Computed values

compound & space group & method & result \\
\hline
Ba$_2$MnAu$_3$Sb$_4$ & P$\bar{4}$m2 & r2SCAN+rVV10 & electric field gradient (EFG) V$_{zz}$ at barium nuclei 2.37 ×10²¹ V/m²; asymmetry parameter of the electric field gradient at Ba 0.21; Ba quadrupolar coupling constant C$_Q$ (absolute value) 13.5 MHz; highest Ba NQR frequency 6.82 MHz; electric field gradient (EFG) V$_{zz}$ at manganese nuclei -0.68 ×10²¹ V/m²; asymmetry parameter of the electric field gradient at Mn 0.00 \\
Sc6SiAs2S3 & C2/m & r2SCAN meta-GGA & electric field gradient (EFG) V$_{zz}$ at silicon nuclei 0.39 ×10²¹ V/m²; asymmetry parameter of the electric field gradient at Si 0.81; electric field gradient (EFG) V$_{zz}$ at arsenic nuclei 0.43 ×10²¹ V/m²; asymmetry parameter of the electric field gradient at As 0.52; As quadrupolar coupling constant C$_Q$ (absolute value) 3.22 MHz; highest As NQR frequency 1.68 MHz \\
MgAgAu & Imm2 & r2SCAN meta-GGA & electric field gradient (EFG) V$_{zz}$ at magnesium nuclei 0.28 ×10²¹ V/m²; Mg quadrupolar coupling constant C$_Q$ (absolute value) 1.35 MHz; highest Mg NQR frequency 0.401 MHz; electric field gradient (EFG) V$_{zz}$ at silver nuclei -3.32 ×10²¹ V/m²; asymmetry parameter of the electric field gradient at Ag 0.21 \\
K$_2$TeAt$_4$ & I4/mmm & r2SCAN+rVV10 & electric field gradient (EFG) V$_{zz}$ at potassium nuclei 0.133 ×10²¹ V/m²; asymmetry parameter of the electric field gradient at K 0.00; K quadrupolar coupling constant C$_Q$ (absolute value) 0.194 MHz; highest K NQR frequency 0.097 MHz; electric field gradient (EFG) V$_{zz}$ at tellurium nuclei -127 ×10²¹ V/m²; asymmetry parameter of the electric field gradient at Te 0.00 \\
C$_{22}$H$_{30}$MgO$_{10}$ & P$\bar{1}$ & r2SCAN+rVV10 & electric field gradient (EFG) V$_{zz}$ at magnesium nuclei -1.12 ×10²¹ V/m²; asymmetry parameter of the electric field gradient at Mg 0.62; Mg quadrupolar coupling constant C$_Q$ (absolute value) 5.40 MHz; highest Mg NQR frequency 1.52 MHz \\
Sc$_2$Mg$_2$CuAgAu$_2$ & P$\bar{4}$m2 & r2SCAN meta-GGA & electric field gradient (EFG) V$_{zz}$ at scandium nuclei -0.25 ×10²¹ V/m²; asymmetry parameter of the electric field gradient at Sc 0.57; Sc quadrupolar coupling constant C$_Q$ (absolute value) 1.36 MHz; highest Sc NQR frequency 0.280 MHz; electric field gradient (EFG) V$_{zz}$ at magnesium nuclei -0.05 ×10²¹ V/m² \\
Sr$_4$Ag$_5$Zn$_2$ & P2/m & r2SCAN meta-GGA & electric field gradient (EFG) V$_{zz}$ at zinc nuclei 4.37 ×10²¹ V/m²; asymmetry parameter of the electric field gradient at Zn 0.12; Zn quadrupolar coupling constant C$_Q$ (absolute value) 12.9 MHz; highest Zn NQR frequency 3.86 MHz \\
K$_2$SnI$_2$Cl$_2$ & C2/m & r2SCAN+rVV10 & electric field gradient (EFG) V$_{zz}$ at iodine nuclei -21.0 ×10²¹ V/m²; asymmetry parameter of the electric field gradient at I 0.04; I quadrupolar coupling constant C$_Q$ (absolute value) 349 MHz; highest I NQR frequency 105 MHz; electric field gradient (EFG) V$_{zz}$ at chlorine nuclei 5.99 ×10²¹ V/m²; asymmetry parameter of the electric field gradient at Cl 0.09 \\
Y$_5$Sc & P$\bar{6}$2m & r2SCAN meta-GGA & electric field gradient (EFG) V$_{zz}$ at scandium nuclei -0.36 ×10²¹ V/m²; asymmetry parameter of the electric field gradient at Sc 0.00; Sc quadrupolar coupling constant C$_Q$ (absolute value) 1.89 MHz; highest Sc NQR frequency 0.405 MHz \\
Rb2Sr2IrO6 & C2/m & r2SCAN meta-GGA & electric field gradient (EFG) V$_{zz}$ at rubidium nuclei -10.2 ×10²¹ V/m²; asymmetry parameter of the electric field gradient at Rb 0.12; Rb quadrupolar coupling constant C$_Q$ (absolute value) 32.9 MHz; highest Rb NQR frequency 16.5 MHz; electric field gradient (EFG) V$_{zz}$ at strontium nuclei 8.82 ×10²¹ V/m²; asymmetry parameter of the electric field gradient at Sr 0.38 \\
Ti8Ta2Nb & C2/m & r2SCAN meta-GGA & electric field gradient (EFG) V$_{zz}$ at tantalum nuclei 7.59 ×10²¹ V/m²; asymmetry parameter of the electric field gradient at Ta 0.39; Ta quadrupolar coupling constant C$_Q$ (absolute value) 582 MHz; highest Ta NQR frequency 123 MHz; electric field gradient (EFG) V$_{zz}$ at niobium nuclei -6.96 ×10²¹ V/m²; asymmetry parameter of the electric field gradient at Nb 0.93 \\
CaMnFeP2 & I-4m2 & r2SCAN meta-GGA & electric field gradient (EFG) V$_{zz}$ at calcium nuclei -0.67 ×10²¹ V/m²; asymmetry parameter of the electric field gradient at Ca 0.00; Ca quadrupolar coupling constant C$_Q$ (absolute value) 0.663 MHz; highest Ca NQR frequency 0.142 MHz; electric field gradient (EFG) V$_{zz}$ at manganese nuclei 3.21 ×10²¹ V/m²; asymmetry parameter of the electric field gradient at Mn 0.00 \\
Tl$_4$CeU$_3$S$_{12}$ & Im$\bar{3}$m & r2SCAN+rVV10 & electric field gradient (EFG) V$_{zz}$ at thallium nuclei 0.85 ×10²¹ V/m²; asymmetry parameter of the electric field gradient at Tl 0.01 \\
Rb3IrO4 & I4/mmm & r2SCAN meta-GGA & electric field gradient (EFG) V$_{zz}$ at oxygen nuclei -2.48 ×10²¹ V/m²; O quadrupolar coupling constant C$_Q$ (absolute value) 1.54 MHz; highest O NQR frequency 0.460 MHz \\
ordered Hf$_{0.5}$Ti$_{0.5}$Zn & P4/mmm & r2SCAN meta-GGA & electric field gradient (EFG) V$_{zz}$ at hafnium nuclei -1.06 ×10²¹ V/m²; asymmetry parameter of the electric field gradient at Hf 0.00; Hf quadrupolar coupling constant C$_Q$ (absolute value) 86.0 MHz; highest Hf NQR frequency 18.4 MHz; electric field gradient (EFG) V$_{zz}$ at titanium nuclei 0.00 ×10²¹ V/m²; electric field gradient (EFG) V$_{zz}$ at zinc nuclei -0.28 ×10²¹ V/m² \\
LaTa$_2$Ir$_2$ & I4/mmm & r2SCAN meta-GGA & electric field gradient (EFG) V$_{zz}$ at lanthanum nuclei 4.11 ×10²¹ V/m²; asymmetry parameter of the electric field gradient at La 0.00; La quadrupolar coupling constant C$_Q$ (absolute value) 20.5 MHz; highest La NQR frequency 4.39 MHz; electric field gradient (EFG) V$_{zz}$ at tantalum nuclei 16.6 ×10²¹ V/m²; asymmetry parameter of the electric field gradient at Ta 0.00 \\
Li$_2$CrZr$_2$S$_6$ & C2/m & r2SCAN meta-GGA & electric field gradient (EFG) V$_{zz}$ at lithium nuclei -0.03 ×10²¹ V/m²; electric field gradient (EFG) V$_{zz}$ at chromium nuclei -2.34 ×10²¹ V/m²; asymmetry parameter of the electric field gradient at Cr 0.44; Cr quadrupolar coupling constant C$_Q$ (absolute value) 8.50 MHz; highest Cr NQR frequency 4.38 MHz; electric field gradient (EFG) V$_{zz}$ at zirconium nuclei 1.28 ×10²¹ V/m² \\
CaPd5B2 & Immm & r2SCAN meta-GGA & electric field gradient (EFG) V$_{zz}$ at calcium nuclei 1.67 ×10²¹ V/m²; asymmetry parameter of the electric field gradient at Ca 0.27; Ca quadrupolar coupling constant C$_Q$ (absolute value) 1.65 MHz; highest Ca NQR frequency 0.350 MHz; electric field gradient (EFG) V$_{zz}$ at boron nuclei 1.00 ×10²¹ V/m²; asymmetry parameter of the electric field gradient at B 0.05 \\
Y$_2$PtAu$_3$Al$_4$ & P$\bar{4}$m2 & r2SCAN meta-GGA & electric field gradient (EFG) V$_{zz}$ at yttrium nuclei 2.90 ×10²¹ V/m²; asymmetry parameter of the electric field gradient at Y 0.29 \\
Fr$_2$Hg$_2$F$_7$ & C2/m & r2SCAN meta-GGA & electric field gradient (EFG) V$_{zz}$ at francium nuclei 7.36 ×10²¹ V/m²; asymmetry parameter of the electric field gradient at Fr 0.06 \\
In7GaP8 & F-43m & r2SCAN+rVV10 & electric field gradient (EFG) V$_{zz}$ at gallium nuclei 0.00 ×10²¹ V/m² \\
Sr$_5$Bi$_2$OS & P4/mmm & r2SCAN+rVV10 & electric field gradient (EFG) V$_{zz}$ at bismuth nuclei 2.13 ×10²¹ V/m²; asymmetry parameter of the electric field gradient at Bi 0.00; Bi quadrupolar coupling constant C$_Q$ (absolute value) 21.7 MHz; highest Bi NQR frequency 3.62 MHz; electric field gradient (EFG) V$_{zz}$ at oxygen nuclei 4.68 ×10²¹ V/m²; asymmetry parameter of the electric field gradient at O 0.00 \\
K$_3$Sr$_2$NpS$_6$ & C2/m & r2SCAN+rVV10 & electric field gradient (EFG) V$_{zz}$ at strontium nuclei 3.08 ×10²¹ V/m²; asymmetry parameter of the electric field gradient at Sr 0.07; Sr quadrupolar coupling constant C$_Q$ (absolute value) 22.7 MHz; highest Sr NQR frequency 3.79 MHz \\
S2SrTe & C2/c, monoclinic & r2SCAN+rVV10 & electric field gradient (EFG) V$_{zz}$ at strontium nuclei -3.48 ×10²¹ V/m²; asymmetry parameter of the electric field gradient at Sr 0.82; Sr quadrupolar coupling constant C$_Q$ (absolute value) 25.7 MHz; highest Sr NQR frequency 4.04 MHz; electric field gradient (EFG) V$_{zz}$ at tellurium nuclei -102 ×10²¹ V/m²; asymmetry parameter of the electric field gradient at Te 0.27 \\